crystal	symmetry	functional	remark	formation energy [eV per atom]
BeSe<sub>2</sub>	No. 205	MS2	doubtful: it includes the strain energy of another functional's geometry	-0.37
Tl3Pr2DyTe6	C2/m	r²SCAN+rVV10	-	-1.25
Sr4Sb2N	I4/mmm	PET-OMat-S (machine-learned potential)	-	-0.91
Hg<sub>7</sub>InS<sub>6</sub>Cl<sub>5</sub>	No. 2	optB86b-vdW	-	-0.52